DFT results

* P2_1/m MoTe2(001)/P6_3/mmc WS2(0001) junction: r2SCAN+rVV10 (remark: this method failed a lab check: work of separation) interface separation energy 0.29 J/m^2